Computed values

Formula, Symmetry, Theory, Result
cubic GaCo, "P2₁3, no. 198", PBEsol, unit cell volume (8 atoms) 95.44 Å³
Nowotny–Juza MgLiAs, -, PET-MAD-S 1.6 (machine-learned potential), unit-cell volume (12 atoms) 233.8 Å³; volume per atom 19.48 Å³
orthorhombic ordered GaTe₀.₅S₀.₅, "Pmn2₁, no. 31", PBEsol, volume of the conventional unit cell (8 atoms) 218.9 Å³
orthorhombic NiPt₅Ge₃, "Amm2, no. 38", PBEsol, unit cell volume 264.1 Å³; number of formula units Z 2
cubic AuNaTe, "F4̄3m, no. 216", r2SCAN, cell volume V (Z = 4) 310.0 Å³
trigonal TaMgSbO₆, "P3, no. 143", r2SCAN+rVV10, volume of the conventional unit cell (54 atoms) 612.4 Å³
InGaAl2O6, R3, SevenNet-0 (machine-learned potential), cell volume (hexagonal axes) 303.7 Å³; number of formula units Z 3; volume per atom 10.12 Å³
tetragonal Mn₅B₂P, "I4/mcm, no. 140", r2SCAN, conventional cell volume (Z = 4) 317.8 Å³; volume per atom 9.930 Å³